Q: What does r2SCAN+U give for trigonal Ag2FeCrO4 (space group P-3m1)?
A: The energy of formation is -1.4 eV/atom.

Task: estimate the r2SCAN+U result for LaBiCrO6 (space group Cc).
Answer: energy of formation -2.2 eV/atom

Task: estimate the DFT-PBEsol result for tetragonal LaVNiP2 (space group I-4m2).
Answer: energy of formation -1.0 eV/atom

Q: What does DFT (r2SCAN) give for Mg2AsSb3 (space group Cmc21)?
A: The energy of formation is -0.1 eV/atom.